With DFT (LDA), we obtain for tetragonal Ag2CuRu (No. 119) (remark: doubtful: it includes the strain energy of another functional's geometry) an energy of formation of 0.58 eV/atom. Calculations on tetragonal TiTaIrPt (No. 119) with DFT (r2SCAN) yield an elastic constant (C11) of 325 GPa, an elastic constant (C12) of 225 GPa, an elastic constant (C13) of 182 GPa, an elastic constant (C33) of 436 GPa, an elastic constant (C44) of 130 GPa and an elastic constant (C66) of 121 GPa. Calculations on hexagonal CaCrGe3 (No. 194) with DFT (r2SCAN) yield a mean Bader basin volume (Ca) of 13.5 Å³, a mean Bader basin volume (Cr) of 12.2 Å³ and a mean Bader basin volume (Ge) of 22.9 Å³. With hybrid DFT (HSE06), we obtain for orthorhombic Ba3Bi2O (No. 55) a computed least direct gap of 0.71 eV, a computed band gap with spin-orbit coupling of 0.38 eV and a computed least direct gap with spin-orbit coupling of 0.53 eV. With DFT (r2SCAN), we obtain for monoclinic Mg5Rh (No. 12) an interband ε2 (0.5 eV) of 71, an interband ε2 (0.75 eV) of 54, an interband ε2 (1 eV) of 38, an interband ε2 (1.25 eV) of 31, an interband ε2 (1.5 eV) of 23 and an interband ε2 (2 eV) of 19. With r2SCAN with HSE06 band edges, we obtain for S incorporated on the O sublattice (SO) in antipolar orthorhombic zirconia (8c site (0.13, 0.71, 0.37), most favorable growth conditions for this defect) (remark: further charges may be stable) a formation energy with Fermi level at valence band top (charge +4) of -4.95 eV, a formation energy with Fermi level at valence band top (charge +3) of -2.62 eV, a formation energy with Fermi level at valence band top (charge +2) of -1.70 eV, a formation energy with Fermi level at valence band top (charge +1) of 0.48 eV and a formation energy with Fermi level at valence band top (charge 0) of 2.10 eV. Calculations on Co incorporated on the Ni sublattice (CoNi) in cubic MgNi2 (No. 227) (substitution level 1/16) with DFT (PBEsol) (remark: doubtful) yield a net spin moment of the cell of 2.005 μB. With DFT (r2SCAN), we obtain for cubic Ti7SiN8 (No. 225) a mean on site force constant (Ti) of 205 N/m, a mean on site force constant (Si) of 200 N/m and a mean on site force constant (N) of 243 N/m. With DFT (r2SCAN), we obtain for a complex of W incorporated on the In sublattice and the H interstitial (W_In–H_i) in c-indium oxide (remark: at or just beyond a band edge in HSE06) a transition level above valence band (+3/+1) of 1.87 eV. Calculations on rhombohedral Al6PAs5 (No. 146) (keeping the Ga6PAs5 lattice) with HSE06+BSE yield a median energy of the optical transitions of 4.495 eV. With r2SCAN, with faces that a learned potential relaxed and DFT didn't, we obtain for trigonal Li2CoN (No. 164) a formation energy of a 5 nm particle, from slabs that a learned potential relaxed and DFT didn't of -0.307 eV per atom. Calculations on Ca3AgZn2 (P4/mmm) with DFT (r2SCAN) yield a unscreened plasma energy of free electrons of 5.84 eV, a lowest plasmon of 7.13 eV, a plasmonic quality −ε1/ε2 at 633 nm of 1.0, a sunlight absorbed by an opaque piece of 28 %, a daylight through a 10 nm film of 51 % and a width of hyperbolic range of 0.00 eV. Calculations on a Hg-site vacancy (VHg) in tetragonal ordered Mg0.5Hg0.5SnAs2 (No. 82) with r2SCAN+rVV10 with HSE06 band edges (remark: further charges may be stable) yield a transition level above valence band (0/-2) of 0.16 eV and a transition level below conduction band (0/-2) of 0.30 eV. With DFT (LDA), we obtain for trigonal ordered PtS1.6Se0.4 (No. 164) (external pressure of 0.5 GPa) a computed smallest direct gap of 0.660 eV. With r2SCAN+U, we obtain for BaCu2O2 (I41/amd) a share of the heat-carrying phonons' scattering that is by four-phonon collisions at 300 K by the Boltzmann equation in r2SCAN+U of 18.1 % and a rise in the lattice thermal conductivity in r2SCAN+U at 300 K with one isotope of each element of 0.5 %. Calculations on a neutral P-site vacancy (VP) (5-fold site) in tetragonal La3Cu4P4O2 (No. 139) (simulation box of 26 atoms) with DFT (PBEsol) yield a density of states within about 0.4 eV of the Fermi level of 0.251 states/eV per atom. Calculations on the (100) surface of Ca3AsN (Pnma) with DFT (r2SCAN) yield a surface ionization energy of 2.05 eV. With DFT (r2SCAN), we obtain for orthorhombic CuAu8In2 (No. 71) an electrons per atom (filled shells, Cu 3d) of 9.8, a band centre from the Fermi level (filled shells, Cu 3d) of -2.31 eV, an electrons per atom (filled shells, Au 5d) of 9.7, a band centre from the Fermi level (filled shells, Au 5d) of -4.64 eV, an electrons per atom (filled shells, In 5s) of 1.4 and a band centre from the Fermi level (filled shells, In 5s) of -5.93 eV. Calculations on Hf2ZnP (P21/m) with DFT (r2SCAN) yield an energy of formation of -0.83 eV/atom. With DFT (PBEsol), we obtain for CuZrGe (I4/mmm) a volume of 15.9 Å³/atom. With DFT (r2SCAN), we obtain for As incorporated on the Ge sublattice (AsGe) (site 1 of 3) in orthorhombic La2Ni3RhGe4 (No. 21) (substitution level 1/12) a lattice constant a of 5.946 Å, a lattice constant b of 5.971 Å, a lattice constant c of 9.811 Å, a mean distance from the doped site to its 4 nearest neighbours of 2.397 Å and a change in volume per atom of 0.095 %. Calculations on orthorhombic triuranium octoxide (No. 65) with r2SCAN+U yield a largest spin moment within a sphere of 0.89 μB. Calculations on an AlB2(10-11)/Cu2HgSiTe4(001) stack, coincidence cell 2 with r2SCAN+rVV10 yield a shortest distance across of 2.11 Å and an interface dipole of 0.209 eV. Calculations on RbMn3O8 (C2/m) with r2SCAN+U yield a field gradient Vzz (Rb) of -5.57 ×10²¹ V/m², a field gradient's asymmetry (Rb) of 0.45, a quadrupole coupling size (Rb) of 18.0 MHz and a highest NQR line (Rb) of 9.29 MHz.